Computed values

With DFT-PBE, we obtain for PtGe₂ in Pnnm a crystallographic density Dx of 10.33 g/cm³, an energy relative to competing phases of 4 meV per atom, a cohesive energy Ec of 4.67 eV atom⁻¹ and a density of states at the Fermi level of 0.36 per eV per atom.